Simulation summary

crystal & symmetry & method & result \\
\hline
PtGeSe & Pca21 & DFT-r2SCAN & volume of the conventional unit cell 222.8 Å³; number of formula units Z 4 \\
monoclinic Ca7Zr4NbO16 & Cm, #8 & DFT-r2SCAN & volume of the conventional unit cell (56 atoms) 731.9 Å³ \\
Cs4Mg2Cd2As3P & Fmm2 & DFT-PBEsol & volume of the conventional unit cell 1430 Å³; number of formula units Z 4 \\
orthorhombic Fe2CoPtNi4 & Pmm2, #25 & MACE-MPA-0 (machine-learned potential) & volume of the conventional unit cell 95.13 Å³; number of atoms in the cell 8 \\
orthorhombic Sc2Ru3RhAl4 & Amm2, #38 & DFT-r2SCAN & volume of the conventional unit cell (Z = 2) 297.8 Å³ \\
spinel FeV2O4 & - & DFT-PBEsol & volume of the conventional unit cell 569.5 Å³; number of atoms in the cell 56; volume per atom 10.17 Å³ \\
monoclinic NaBiW2S8 & C2/m, #12 & DFT-HSE06 & volume of the conventional unit cell (48 atoms) 1136 Å³ \\
trigonal KGaBiH & P3m1, #156 & PET-OMat-S (machine-learned potential) & volume of the conventional unit cell (Z = 1) 109.0 Å³ \\
monoclinic HfV2N3 & P2_1/m, #11 & HSEsol & volume of the conventional unit cell (12 atoms) 114.2 Å³ \\
3R-MoTe2 & - & rev-vdW-DF2 & volume of the conventional unit cell (hexagonal axes, 9 atoms) 231.7 Å³ \\
Sn3Ge5Se8 & Cm & rev-vdW-DF2 & volume of the conventional unit cell 799.4 Å³; number of formula units Z 2 \\
SrCl2 & P-3m1 & rev-vdW-DF2 & volume of the conventional unit cell (3 atoms) 93.83 Å³ \\
tetragonal EuIrGe3 & I4mm, #107 & DFT-PBEsol & volume of the conventional unit cell 192.5 Å³; number of atoms in the cell 10 \\
orthorhombic TaIr3 & Pmmn, #59 & DFT-PBEsol & volume of the conventional unit cell (8 atoms) 117.6 Å³ \\
rhombohedral BaCu2Al & R-3m, #166 & DFT (LDA) & volume of the conventional unit cell (hexagonal axes) 258.1 Å³; number of atoms in the cell 12 \\
monoclinic TiGeO4 & P2_1/c, #14 & PET-OMAD-S (machine-learned potential) & volume of the conventional unit cell (12 atoms) 118.5 Å³ \\